Calculated properties

VWO5 (P4/n, No. 85)
functional: r2SCAN+D3(BJ)
unit cell volume: 183.2 Å³
number of atoms in the cell: 14

Tl2SrPuCl8 (P2/m, No. 10)
functional: r2SCAN+rVV10
unit cell volume: 344.5 Å³
number of formula units Z: 1

TaW7 (Cmmm, No. 65)
functional: GFN1-xTB (tight binding)
unit cell volume (16 atoms): 272.4 Å³

Co3CuNi4 (Cm, No. 8)
functional: MACE-MPA-0 (machine-learned potential)
unit cell volume: 177.0 Å³
number of atoms in the cell: 16

Sc4GeSe2O (P2/m, No. 10)
functional: HSE06 hybrid DFT
unit cell volume: 144.8 Å³
number of atoms in the cell: 8
volume per atom: 18.11 Å³

CoV2Se4 (C2/m, No. 12)
functional: r2SCAN meta-GGA
unit cell volume (Z = 2): 264.5 Å³
volume per atom: 18.89 Å³

ZrPdGe (P-62m, No. 189)
functional: MACE-MPA-0 (machine-learned potential)
unit cell volume (9 atoms): 156.5 Å³

ScGaO3 (R3c, No. 161)
functional: GGA-PBEsol
unit cell volume (hexagonal axes): 318.6 Å³
number of atoms in the cell: 30

NaBeAs (P6_3/mmc, No. 194)
functional: GGA-PBEsol
unit cell volume (Z = 2): 111.1 Å³

InAl8 (I4/mmm)
functional: r2SCAN meta-GGA
unit cell volume (Z = 2): 306.4 Å³

V3Ag2 (Fmmm, No. 69)
functional: GGA-PBEsol
unit cell volume (20 atoms): 289.7 Å³
volume per atom: 14.48 Å³

Mg5STe4 (Imm2)
functional: PET-MAD-S 1.6 (machine-learned potential)
unit cell volume (20 atoms): 623.2 Å³
volume per atom: 31.16 Å³

CuBSeS (I212121)
functional: r2SCAN meta-GGA
unit cell volume: 246.6 Å³
number of formula units Z: 4

WCo7 (Fm-3m, No. 225)
functional: PET-OMat-S (machine-learned potential)
unit cell volume (32 atoms): 362.1 Å³

Nb8Ru (I4/mmm, No. 139)
functional: r2SCAN meta-GGA
unit cell volume (18 atoms): 313.6 Å³

NiZn15Si16P32 (P2, No. 3)
functional: r2SCAN meta-GGA
unit cell volume (Z = 1): 1205 Å³